Calculated properties

| formula | space group | system | expt. | functional | remark | result |
|---|---|---|---|---|---|---|
| ScAlO3 perovskite | No. 62 | (001) facet, outermost layer O, subsurface 2 O and Sc | - | r2SCAN | - | surface energy per unit area 1.91 J m⁻² |
| Ca2ZnGa3Al4 | No. 115 | - | - | r2SCAN | metallic, and in good metals electrons carry most of the heat | electron thermal conductivity k_e at 300 K (WF law) 31 W/m·K; ratio of bulk to shear moduli (K/G) 2.02; speed of sound (longitudinal) 5.27 km s⁻¹; shear wave velocity 2.88 km s⁻¹; average elastic wave velocity v_m 3.21 km s⁻¹; θ_Debye 354 K; glass limit of κ_lat 0.84 W/m·K |
| Nb2NiSe4S2 | No. 12 | - | - | r2SCAN+rVV10 | - | imaginary part of the dielectric constant due to interband transitions at 3 eV 8.8; imaginary part of the dielectric constant due to interband transitions at 5 eV 10 |
| Ba3SrNb2O9 | No. 164 | - | - | r2SCAN | - | absolute value of eQV_zz/h at the niobium nucleus 22.3 MHz; max. NQR freq. (Nb) 3.72 MHz |
| Mg2(SO3)(SO4) | No. 2 | - | - | r2SCAN | - | bulk elastic modulus 70 GPa |
| Ba3SeO6 | R-3 | - | - | SCAN+rVV10 | - | calculated band gap E_g 3.29 eV |
| La3In4Ge | No. 140 | (100) facet, outermost layer La, subsurface 2 In | - | r2SCAN | - | surface energy per unit area 0.89 J m⁻² |
| Lu3Si5 on Ge(001) | - | - | - | r2SCAN | - | interfacial energy γ 0.86 J m⁻² |
| NaBaCrCl6 | P312 | - | - | r2SCAN+U+rVV10 | - | electron DOS mass m_de 13 m0; N_c at 300 K 1.2e+21 cm^-3; energy separation to the next conduction band of the same spin 0.00 eV; effective mass of holes 10 m0; m_h* (DOS) 8.5 m0; N_v at 300 K 6.2e+20 cm^-3 |
| Nb2CoGe | No. 11 | - | - | r2SCAN | - | heat of formation -0.31 eV/atom |
| Y2Pd9Sb | No. 123 | - | - | r2SCAN | - | optical dielectric constant (real part, 633 nm) 5.9; dielectric loss factor ε″ at 633 nm wavelength 21 |
| RbCdPuBr6 | No. 163 | - | - | r2SCAN+rVV10 | - | spontaneous magnetization 0.17 T |
| In6WO12 | No. 148 | - | - | r2SCAN | - | mean linear thermal expansivity at 1000 K 8.6 10⁻⁶/K; mean linear thermal expansivity at 1300 K 8.7 10⁻⁶/K |
| Fe(SeO4)Cl | No. 129 | - | - | r2SCAN+U | - | calculated band gap E_g 2.46 eV |
| SrCa2SbN | No. 123 | - | - | r2SCAN+SOC | The undoped crystal's own electrons and holes change the coefficient by 10 μV/K or more up to 10¹⁸ per cm³ at 600 K and up to 10¹⁹ at 900 K, and the second set's often at heavier doping and lower temperature too. Those values hang on the gap, and on giving electrons and holes the same relaxation time. r2SCAN usually makes a gap too narrow. HSE06 gives these bands a gap of 0.87 eV | intrinsic σ/τ along the a axis at 300 K 3.5e-05 ×10¹⁸ per Ω m s; intrinsic σ/τ along the a axis at 600 K 0.017 ×10¹⁸ per Ω m s; intrinsic σ/τ along the a axis at 900 K 0.18 ×10¹⁸ per Ω m s; intrinsic electrical conductivity in the c direction divided by the relaxation time at 300 K 8.7e-05 ×10¹⁸ per Ω m s; intrinsic electrical conductivity in the c direction divided by the relaxation time at 600 K 0.034 ×10¹⁸ per Ω m s; intrinsic electrical conductivity in the c direction divided by the relaxation time at 900 K 0.32 ×10¹⁸ per Ω m s |
| CuAlGeSe4 | No. 82 | - | - | r2SCAN | - | shortest Ge–Se bond length 2.39 Å; shortest Al–Se bond length 2.41 Å; shortest Cu–Se bond length 2.43 Å |
| Sr4Se3S | No. 166 | Cr_Sr, 6c position, (x, y, z) = (0, 0, 0.13) | - | r2SCAN+rVV10 with HSE06 band edges | - | spectral width of the emission at T = 300 K (e⁻ capture, initial q = +1) 0.52 eV |
| CsTl2PbBr5 | No. 71 | - | - | r2SCAN shifted to the HSE06 gap+SOC | - | refractive index n (λ → ∞) 2.12; clamped-ion dielectric permittivity ε(∞) 4.49; index of refraction n for 589 nm light 2.34; optical anisotropy Δn in the long-wavelength limit 0.115; birefringence at 589 nm 0.144; photon energy at which the direct absorption coefficient reaches 1 μm⁻¹ 2.34 eV |
| L10 PtZn | - | - | - | r2SCAN | - | width of the hyperbolic region 0.00 eV; interband ε_2 averaged over 800–2500 nm 11 |
| Bi2ZnZrO6 | R3 | Zr on Zn's site, in the growth that favours it most | - | r2SCAN with HSE06 band edges | further charges may be stable | E_form (E_F at midgap) -0.48 eV |
| LaMg3Bi3 | No. 148 | V_Bi | - | r2SCAN+rVV10 with HSE06 band edges | - | ZPL (h⁺ capture at q = 0) 0.72 eV; Franck-Condon shift d_FC for capture of a hole by a center of charge 0 0.25 eV; mean phonon energy of the q → q + 1 hole-capture transition with q = 0 16 meV; lower limit on the Huang–Rhys factor for hole capture by a center of charge 0 15.2; classical hole capture barrier (q = 0) 0.22 eV; E_em (radiative h⁺ capture, initial charge 0) 0.47 eV |
| Sc11Ir4Ga9 | No. 65 | - | - | r2SCAN | - | plasma frequency 2.69 eV; rms electron group velocity at E_F 3.36 ×10⁵ m/s; product of resistivity and mean free path 27.2 ×10⁻¹⁶ Ω m²; ω_p,min 1.62 eV; ω_p,max 3.77 eV; ρ × λ (best axis) 16.1 ×10⁻¹⁶ Ω m² |
| orthorhombic GeS2 | - | - | GeS2 (amorphous): bulk modulus 13.5 GPa | r2SCAN+rVV10 | - | bandgap pressure coefficient α_P -6.4 meV/GPa; calculated ∂E_g/∂(ln V) 0.13 eV; calculated slope of the minimum direct gap vs. ln(V/V_0) 0.26 eV; bulk modulus of elasticity 20.2 GPa |
| CaBiRuO6 | No. 163 | - | - | r2SCAN+SOC | - | magnetic anisotropy energy density 1.68 MJ/m³; anisotropy energy E_ani 1.3 meV per magnetic atom |
| La3Rh2Ge4 | No. 12 | - | - | r2SCAN | - | V/N 22.3 Å3/atom |
| Pd8BAs2 | C2/m | - | - | r2SCAN | - | B-site V_zz 0.96 ×10²¹ V/m²; electric field gradient asymmetry η at the boron nucleus 0.71; absolute value of eQV_zz/h at the boron nucleus 0.942 MHz; max. NQR freq. (B) 0.509 MHz; As-site V_zz -5.23 ×10²¹ V/m²; electric field gradient asymmetry η at the arsenic nucleus 0.37 |
| KLiCu2Se2 | No. 164 | - | - | r2SCAN | - | heat of formation -0.77 eV/atom |
| MgIrGa2 | No. 14 | recoil-free γ-ray resonance absorption by iridium-193 | - | r2SCAN | - | Ir isomer shift relative to Ir metal -0.01 mm/s |
| IrPtCu3Al5 | No. 99 | - | - | MACE-MPA-0 (machine-learned potential) | - | bulk elastic modulus 154 GPa |
| YAlSe3 | No. 160 | at the lattice parameters of BiAlSe3 | - | HSE06+D3 | without LO-TO splitting | highest optical phonon frequency at Γ 334 cm-1 |
| Cu2CdSiTe2S2 | C2 | - | - | r2SCAN | - | powder SHG coefficient 48.5 pm/V; largest second-harmonic generation d coefficient for all-parallel polarisations 84.7 pm/V; Miller's ratio 0.104 pm/V |
| TlFeCl5 | No. 2 | - | - | r2SCAN+U+rVV10 | - | V/N 29.4 Å3/atom |